Calculated properties

We ran DFT-PBEsol on La2S3 (lanthanum sesquisulfide) (space group C2/c) and found that its unit cell volume (20 atoms) is 606.1 Å³.
We ran DFT-PBE on Lu2TeO6 (lutetium tellurate) (space group P4_2/mnm) and found that its cell volume is 242.1 Å³, its number of formula units Z is 2 and its volume per atom is 13.45 Å³.